First-principles data

- PdPtBi (C2/m): r2SCAN meta-GGA states at Fermi level with spin-orbit coupling 0.56 per eV per atom
- WSrBa$_{2}$O$_{6}$ (I4/m), (001) facet, outermost layer SrWO$_{4}$, subsurface O, from the bulk band edges: r2SCAN meta-GGA surface ionization energy 5.51 eV
- Mn$_{0.25}$Co$_{0.75}$B (Pnma), random alloy: r2SCAN meta-GGA mixing energy 43.5 meV/atom, interaction parameter 0.464 eV per shared site, net spin moment 0.31 μB/atom, density 7.31 g/cm³, volume above Vegard's law 0.8 %
- Pb$_{2}$AlZr$_{5}$ (I4/mcm), neutral Pb monovacancy, Pb-rich: r2SCAN meta-GGA formation energy 3.21 eV
- K2UO2F4 (C2/m): r2SCAN meta-GGA mean Bader basin volume (K) 19.5 Å³, mean Bader basin volume (U) 14.6 Å³, mean Bader basin volume (O) 16.1 Å³, mean Bader basin volume (F) 15.8 Å³
- PtYAs (P6$_{3}$/mmc), holes: r2SCAN with spin–orbit coupling (remark: The undoped crystal's own electrons and holes change the coefficient by 10 μV/K or more up to 10²¹ per cm³ at 300 K, up to 10²¹ at 600 K and up to 10²¹ at 900 K, and the second set's often at heavier doping and lower temperature too. Those values, of which some even have their sign reversed, hang on the overlap, and on giving electrons and holes the same relaxation time. r2SCAN can close a real gap) Seebeck coefficient at 600 K (doping 1e+18 per cm³) -13 μV/K, Seebeck coefficient at 600 K (doping 1e+19 per cm³) -13 μV/K, Seebeck coefficient at 600 K (doping 1e+20 per cm³) -14 μV/K, Seebeck coefficient at 600 K (doping 1e+21 per cm³) -15 μV/K
- FrInTe2 (P63/mmc): DFT (PBEsol) (remark: doubtful) mean electronic relative permittivity 10.03, long-wavelength refractive index (mean over directions) 3.168
- InSnAg$_{4}$ (P4/mmm): HSE06 hybrid DFT calculated band gap 0.00 eV
- Ni3Si (Pm-3m): r2SCAN meta-GGA permittivity at 633 nm (ε1) -14, permittivity at 633 nm (ε2) 31
- marcasite iron ditelluride (Pnnm), T = 600 K: r2SCAN meta-GGA lattice thermal conductivity (a) 9.5 W/(m K), lattice thermal conductivity (b) 8.6 W/(m K), lattice thermal conductivity (c) 8.9 W/(m K)
- Sc$_{2}$Cu$_{2}$Ba$_{4}$O$_{9}$ (Fmmm): r2SCAN meta-GGA bulk over shear modulus 2.16, longitudinal sound speed 5.49 km/s, transverse sound speed 2.94 km/s, mean sound speed 3.28 km/s, Debye temperature 387 K, minimum lattice thermal conductivity 0.99 W/(m K)
- InTa$_{3}$ (P4/mmm): DFT-LDA (remark: without LO-TO splitting) highest zone-center phonon frequency 189 cm-1
- Sn$_{2}$AgPd$_{2}$ (P3m1): DFT (PBEsol) resistivity times mean free path, ρλ (in the basal plane) 13.30 10⁻¹⁶ Ω m², resistivity times mean free path, ρλ (along c) 22.88 10⁻¹⁶ Ω m², Poisson's ratio (Hill average) 0.369, longitudinal speed of sound in a polycrystal 4.103 km/s, transverse speed of sound in a polycrystal 1.872 km/s, elastic Debye temperature 235.2 K
- La3Ga5SnO14 (P321), Zr on La's site: r2SCAN with HSE06 band edges (remark: By its imaginary polar vibration the perfect crystal would distort at 0 K, and these numbers are for the undistorted form) transition level above valence band (+2/+1) 0.85 eV, transition level below conduction band (+2/+1) 4.33 eV, transition level above valence band (+1/-1) 4.26 eV, transition level below conduction band (+1/-1) 0.92 eV
- Co$_{2}$SbTe (P$\bar{6}$m2): r2SCAN meta-GGA shear modulus 52 GPa, Young's modulus 129 GPa
- Y3CuSe6 (P21/m): r2SCAN meta-GGA energy above hull 22 meV/atom, cohesive energy 4.81 eV/atom, density 5.75 g/cm³
- ZrSi$_{2}$O$_{6}$ (C2/c), Zr-on-Si antisite, growth conditions most conducive to defect formation: r2SCAN with HSE06 band edges formation energy with Fermi level at valence band top (charge +1) 0.83 eV, formation energy with Fermi level at valence band top (charge 0) 2.03 eV, formation energy with Fermi level at valence band top (charge -1) 8.20 eV, formation energy with Fermi level at valence band top (charge -2) 14.99 eV
- triclinic C₅H₈LiNO₄ (P1), n-type carriers: HSE06 with spin–orbit coupling (remark: The electrons are so heavy that they may hop rather than move in bands, which the calculation assumes) Seebeck coefficient at 300 K (doping 1e+18 per cm³) -691 μV/K, Seebeck coefficient at 300 K (doping 1e+19 per cm³) -493 μV/K, Seebeck coefficient at 300 K (doping 1e+20 per cm³) -296 μV/K, Seebeck coefficient at 300 K (doping 1e+21 per cm³) -106 μV/K
- ordered Mg$_{0.5}$Zn$_{0.5}$Te (Cm), electrons: r2SCAN with spin–orbit coupling Seebeck coefficient at 600 K (doping 1e+18 per cm³) -396 μV/K, Seebeck coefficient at 600 K (doping 1e+19 per cm³) -216 μV/K, Seebeck coefficient at 600 K (doping 1e+20 per cm³) -113 μV/K
- Fm-3m Mg2Si(111) on Fm-3m SrCl2(111): r2SCAN+rVV10 work of separation 0.282 J/m², shortest distance across 2.73 Å, interface dipole 0.531 eV
- Sr3Zn4 (Immm): DFT (PBEsol) lowest optical phonon at the zone centre (negative if imaginary) 58.26 cm⁻¹
- HgPtTi (P4/nmm): WC density of states within about 0.2 eV of the Fermi level 0.894 states/eV per atom
- HfPu$_{3}$K$_{4}$S$_{8}$ (R$\bar{3}$m): HSE06 hybrid DFT calculated band gap 0.00 eV
- GeB$_{2}$O$_{3}$F$_{2}$ (P31m): r2SCAN+rVV10 energy above hull 0.0 meV/atom, cohesive energy 5.84 eV/atom, density 3.89 g/cm³